First-principles data

the Rh-Ir compound Rh7Ir2 (space group P-31m) was studied in r2SCAN, where its reflectivity at 450 nm equals 77 %, its reflectivity at 550 nm equals 82 %, its reflectivity at 633 nm equals 81 % and its reflectivity at 650 nm equals 81 %.
Within r2SCAN, CaCd4O5 (space group I4/m) is found to have a hull distance of 0.0 meV atom⁻¹, a cohesive energy of 3.72 eV per atom and a mass density of 7.20 g/cm^3.
CaAuMnSi2 (space group I-4m2) was studied in PBEsol, where its B_0 equals 95 GPa.
Within r2SCAN+rVV10, Rb2Na2BaSb2 (space group R-3m) is found to have an E_f of -0.75 eV per atom.
Within r2SCAN, a neutral Sc-site vacancy (VSc) (site 1 of 2) in Mg-Sc-Cu compound MgSc4Cu5 (space group P4/mmm) (40-atom cell, from the pure elements) (remark: doubtful) is found to have a defect formation energy of 2.51 eV.
Within r2SCAN+rVV10, Fd-3m C(110) on Fd-3m Ge(110), fit 4 is found to have a closest atomic contact across the interface of 1.96 Å.
the Sr-In compound Sr3In5 (space group Cmcm) was studied in r2SCAN, where its average interband ε₂ between 800 and 2500 nm equals 24.
Within r2SCAN with HSE06 band edges, Na incorporated on the Zr sublattice (NaZr) in HfZrO4 (hafnium zirconium oxide) (space group P2_1) (in the growth that favours it most) is found to have a formation energy with the Fermi level at midgap of 0.05 eV.
Within TM, the (10-10) surface plane of V2WB6 (vanadium tungsten boride) (space group P6/mmm) (4.5 Å film) is found to have a theoretical electronic band gap of 0.00 eV.
Ag3BiBr2Cl6 (space group C2/m) was studied in HSE06, where its largest magnitude of the magnetisation integrated over one Ag-centred atomic sphere equals 0.28 Bohr magnetons and its largest magnitude of the magnetisation integrated over one Br-centred atomic sphere equals 0.27 Bohr magnetons.
BiCr2SbO8 (space group Cmmm) was studied in r2SCAN+U, where its B_0 equals 206 GPa.
Within r2SCAN, the (010) surface plane of Ru-Al compound Ru4Al13 (space group C2/m) (outermost layer 2 Ru, subsurface a half layer of Al, 2 Al, 8 Al and Ru8Al17) is found to have an azimuthally averaged tensile surface stress of 1.5 N/m.
Within r2SCAN+rVV10, the Cr (100)/monolayer α-In2Se3 (tetrahedral In down) junction (remark: the sheet didn't stay whole) is found to have an unrelaxed interfacial cleavage energy of 5.495 J/m^2, an interlayer distance of 1.603 Å, a contact work function of 4.171 eV and a VL shift on addition of the two-dimensional layer of 1.024 eV.
Within MACE-MPA-0 (machine-learned potential), Zn3V2O8 (zinc vanadium oxide) (space group P-1) (at 15 GPa) is found to have a lowest optical-branch frequency at the BZ center (negative for an imaginary mode) of -43.83 1/cm.
Within LAK, Re incorporated on the Cr sublattice (ReCr) in C11b Cr2Al (1 in 18) (remark: doubtful: it includes the strain energy of another functional's geometry) is found to have an energy of substitution of -0.99 eV.
Within r2SCAN, the Sc-Pd-Cu compound ScPd3Cu2 (space group Cmmm) is found to have a reflectivity at 450 nm of 48 %, a reflectivity at 550 nm of 56 %, a reflectivity at 633 nm of 58 % and a reflectivity at 650 nm of 58 %.